First-principles data

At the PBEsol+DMFT level, Ni1 Sn1 (space group No. 194) (+1.5% uniaxial deformation along [0001]) shows an electronic heat capacity coefficient γ of 3.014 mJ/(mol K²).
According to PBEsol+DMFT, B20 MnSi (space group No. 198) ((110) in-plane biaxial strain of +1%) has an electronic heat capacity coefficient γ of 11.694 mJ/(mol K²). As measured, unstrained MnSi (P213) has a Sommerfeld coefficient of 38 mJ/(mol K²) (early sample of moderate quality, heat capacity).
According to PBEsol+DMFT, a (111) film of Ti3Te (about 7 Å thick, with Sn for the outermost Ti) has an electronic heat capacity coefficient γ of 11.240 mJ/(mol K²).
According to PBEsol+DMFT, B4 Ni1 Ta1 (space group No. 65) has an electronic heat capacity coefficient γ of 5.772 mJ/(mol K²).
According to PBEsol+DMFT, P1 Pd5 Si1 (space group No. 123) has an electronic heat capacity coefficient γ of 7.889 mJ/(mol K²).
At the PBEsol+DMFT level, TiAgB (space group Cmcm) (-2.4% biaxial strain in the (100) plane) shows an electronic heat capacity coefficient γ of 3.030 mJ/(mol K²).
At the PBEsol+DMFT level, Al3 Fe1 Ga3 Mg2 (space group No. 189) shows an electronic heat capacity coefficient γ of 12.600 mJ/(mol K²).
According to PBEsol+DMFT, the (100) surface of VRh2Ga (space group I4/mmm) (3.9 Å film) has an electronic heat capacity coefficient γ of 29.732 mJ/(mol K²).